Calculated properties

YBi3S6 (R-3) (carriers: electrons, level: amset-hse06, length: 25, thickness: 8, oxide: 2, gates: 2, supply: 1.5, off: -16, permittivity: 32) was studied in hybrid DFT (HSE06), where its mobility of electrons along the channel equals 7.2 cm²/(V s) and its rate at which polar phonons scatter the channel's electrons equals 159.9 per ps.